Calculated properties

Within r²SCAN+rVV10, YAgBi2S5 (Cmc21, no. 36) is found to have an energy above the convex hull of 62 meV/atom, an atomization energy per atom of 4.00 eV atom⁻¹, a ρ of 5.86 g/cm^3 and an E_form (SOC) of -0.825 eV atom⁻¹.
C7H7ClN2S (P-1, no. 2) was studied in r²SCAN+rVV10, where its energy above the convex hull equals 237 meV/atom, its atomization energy per atom equals 4.77 eV atom⁻¹ and its ρ equals 1.55 g/cm^3.